First-principles data

HSE06 run on YCuAu2 [P4/mmm] finished: cell volume (4 atoms) = 77.69 Å³
PBEsol run on Pd2GeSi [Pmn2_1, No. 31] finished: cell volume = 121.4 Å³, number of formula units Z = 2
HSE06+D3 run on beta-brass (CuZn) [Pm-3m, No. 221] finished: cell volume V (Z = 1) = 24.30 Å³
HSE06 run on Nb2CSi [Pmm2] finished: unit-cell volume (4 atoms) = 57.09 Å³
optB88-vdW run on KNbO3 [P4mm] finished: cell volume V (Z = 1) = 65.44 Å³
r²SCAN run on Ba5Mo3Tc2O15 [R-3m, No. 166] finished: volume of the conventional unit cell (hexagonal axes, 75 atoms) = 990.8 Å³, volume per atom = 13.21 Å³
r²SCAN run on RuPtGaAl [Pmmm, No. 47] finished: unit cell volume = 55.12 Å³, number of atoms in the cell = 4
HSE06 run on Hg3HfSe2Br6 [P21/c] finished: unit cell volume (24 atoms) = 768.2 Å³
PBEsol run on Sc2Pd2Pb [P4/mbm, No. 127] finished: cell volume (10 atoms) = 190.3 Å³
r²SCAN run on Ca4Au5Ge2 [P2/m, No. 10] finished: conventional cell volume = 248.2 Å³, number of formula units Z = 1, volume per atom = 22.56 Å³
HSE06 run on HgMgSe2 [Pmc2_1, No. 26] finished: unit cell volume = 223.0 Å³, number of formula units Z = 2, volume per atom = 27.88 Å³
r²SCAN run on Ba4CuN3 [P-1, No. 2] finished: volume of the unit cell = 869.1 Å³, number of atoms in the cell = 32, volume per atom = 27.16 Å³
PET-OMat-S (machine-learned potential) run on FeCoNi [I4mm, No. 107] finished: cell volume V (Z = 2) = 66.72 Å³
SevenNet-0 (machine-learned potential) run on ordered Rb0.5Li0.5O [P6_3/mmc, No. 194] finished: unit cell volume (8 atoms) = 113.0 Å³, volume per atom = 14.12 Å³
r²SCAN run on Y3HfPt4PbBi3 [I222, No. 23] finished: volume of the conventional unit cell = 586.1 Å³, number of atoms in the cell = 24
r2SCAN+U run on MnGe(BO3)2 [R-3, No. 148] finished: unit cell volume (hexagonal axes) = 276.0 Å³, number of atoms in the cell = 30
PBE run on BiIn3O6 [R3, No. 146] finished: volume of the conventional unit cell (hexagonal axes, Z = 3) = 424.0 Å³
revPBE+D3 run on ordered BeCd0.5Zn0.5Te2 [Cm, No. 8] finished: cell volume V (16 atoms) = 421.7 Å³
HSE06 run on Ca3Al3N5 [P-1, No. 2] finished: cell volume V = 290.0 Å³, number of formula units Z = 2, volume per atom = 13.18 Å³
PET-MAD-S 1.6 (machine-learned potential) run on Na3Cl2Br [C2/m, No. 12] finished: unit-cell volume = 281.1 Å³, number of atoms in the cell = 12, volume per atom = 23.42 Å³
r²SCAN run on W11Al4 [P-1, No. 2] finished: unit cell volume (15 atoms) = 234.0 Å³, volume per atom = 15.60 Å³
MACE-MPA-0 (machine-learned potential) run on L10 NiFe (remark: not the ground state) finished: volume of the conventional unit cell (2 atoms) = 22.77 Å³, volume per atom = 11.38 Å³
PET-MAD-S 1.6 (machine-learned potential) run on Ba2IrO3 [Immm, No. 71] finished: volume of the unit cell = 209.8 Å³, number of formula units Z = 2
MACE-MPA-0 (machine-learned potential) run on YNbSe4 [P-4m2, No. 115] (remark: doubtful) finished: volume of the unit cell (Z = 1) = 144.8 Å³
r2SCAN+D3(BJ) run on Mg2ZnP2 [I4/mmm] finished: cell volume = 205.6 Å³, number of atoms in the cell = 10
r²SCAN run on Ca2CuAu3Zn4 [P-4m2, No. 115] finished: unit cell volume = 191.8 Å³, number of formula units Z = 1, volume per atom = 19.18 Å³
r²SCAN run on tetragonal rutile SnO2 (remark: doubtful) finished: unit cell volume = 72.52 Å³, number of formula units Z = 2, volume per atom = 12.09 Å³
PBEsol run on Ti3V2CrN6 [C2/m, No. 12] finished: cell volume V (Z = 2) = 212.1 Å³, volume per atom = 8.838 Å³
HSE06 run on TiCuAl [Imma, No. 74] finished: unit-cell volume (12 atoms) = 175.7 Å³, volume per atom = 14.64 Å³
r2SCAN+rVV10 run on Cs3SeS4 [C2/m, No. 12] finished: unit cell volume = 1160 Å³, number of formula units Z = 4
r2SCAN+rVV10 run on NbCuSiSb [P4/nmm, No. 129] finished: unit cell volume = 1323 Å³, number of atoms in the cell = 80, volume per atom = 16.54 Å³
PET-MAD-S 1.6+D3(BJ) (machine-learned potential) run on Sr2MgCl6 [C2/m, No. 12] finished: conventional cell volume = 448.4 Å³, number of atoms in the cell = 18